crystal, symmetry, system, theory, result
C1 I2 Y2, "P-3m1, no. 164", "2D sheet, 1 layer", optB88-vdW, surface electron affinity 4.8 eV
C17H10AgF5N4O2, "P-1, no. 2", V_N defect, DD-RSH-CAM, transition level above valence band (+1/0) 0.77 eV; transition level below conduction band (+1/0) 3.83 eV; transition level above valence band (0/-1) 2.95 eV; transition level below conduction band (0/-1) 1.65 eV
Co1 Mo3 Zr2, "P6_3/mmc, no. 194", -, r²SCAN, largest atomic moment 1.56 μB; magnetisation 0.00 T; size of the spin polarisation at Fermi level 0.00 %; lead of parallel spins over the best other order -40 meV per magnetic atom
guanine (C5H5N5O), "P2_1/c, no. 14", -, r²SCAN+rVV10, hole mass (at 4° from a) 1.6 m_e; hole mass (at 4° from the normal to the ab plane) 15 m_e; hole mass (along b) 19 m_e
Mo1 O4 Ta1, "I4_1md, no. 109", -, r²SCAN+U, lead of the best altermagnetic order over the best other -2.2 meV per magnetic atom
TiVRu2Si4, P4/mmm, on the lattice of TiVNi2Si4, TASK, net moment 0.2 μB per atom
Cu1 F6 Mg1, "P312, no. 149", -, r²SCAN, field gradient Vzz (Cu) 13.0 ×10²¹ V/m²; field gradient's asymmetry (Cu) 0.11; quadrupole coupling size (Cu) 68.9 MHz; highest NQR line (Cu) 34.5 MHz; field gradient Vzz (Mg) -0.86 ×10²¹ V/m²; field gradient's asymmetry (Mg) 0.01
WC-type ruthenium monoboride, -, -1.6% uniaxial strain along [11-20], OFR2, volume 10 Å³ per atom
lanthanum fluorosulfide (001)/Cu2CdSiTe4(001) junction, -, -, r²SCAN+rVV10 with HSE06 band edges, valence offset (film less substrate) -2.01 eV; conduction offset (film less substrate) -0.798 eV
Ir1 Mo1 Rh2, "Amm2, no. 38", -, r²SCAN, states at the Fermi level per eV per atom of its element (Mo 4d) 0.69; states at the Fermi level per eV per atom of its element (Rh 4d) 0.76; states at the Fermi level per eV per atom of its element (Ir 5d) 0.58
O9 P2 Sr2 Ti1, "Cc, no. 9", -, r²SCAN, elastic constant (C11) 202 GPa; elastic constant (C12) 60.8 GPa; elastic constant (C13) 77.0 GPa; elastic constant (C22) 233 GPa; elastic constant (C23) 65.6 GPa; elastic constant (C33) 135 GPa
P3 Sb1 Sn2 Zn2, "C2, no. 5", -, HSE06 + spin-orbit coupling, "undoped Seebeck coefficient (best conducting, 600 K) -160 μV/K; undoped Seebeck coefficient (best conducting, 900 K) -106 μV/K; undoped Seebeck coefficient (second, 600 K) -443 μV/K; undoped Seebeck coefficient (second, 900 K) -264 μV/K; undoped Seebeck coefficient (third, 600 K) -689 μV/K; undoped Seebeck coefficient (third, 900 K) -403 μV/K"